{"compound": "Pd2B(001)", "space_group": "#58", "system": "4.7 Å thick", "method": "r2SCAN+SOC", "electronic density of states near the Fermi level (within about 0.2 eV) [states/eV per atom]": 0.442}
{"compound": "BaSn2", "space_group": "#164", "system": "temperature: 300", "method": "Boltzmann equation in PET-OMat, on a structure that the potential relaxed and DFT didn't", "remark": "without scattering by electrons; metallic, and in good metals electrons carry most of the heat; the lattice part leaves out scattering by electrons, so may be too high", "average lattice thermal conductivity at room temperature from the Boltzmann transport equation with a machine-learned potential [W/mK]": 4.56, "largest eigenvalue of the κ_l tensor at room temperature (MLIP + BTE) [W/mK]": 5.02, "lowest directional lattice thermal conductivity at room temperature from the Boltzmann transport equation with a machine-learning interatomic potential [W/mK]": 3.65, "max-to-min anisotropy ratio of the phonon thermal conductivity at room temperature from BTE calculations with a machine-learned force field": 1.38, "mean phonon thermal conductivity κ_ph at room temperature for isotopically pure material (Boltzmann transport, machine-learned force field) [W/mK]": 4.61, "lattice thermal conductivity along the a axis at room temperature from the Boltzmann transport equation with a machine learning interatomic potential [W/mK]": 5.02}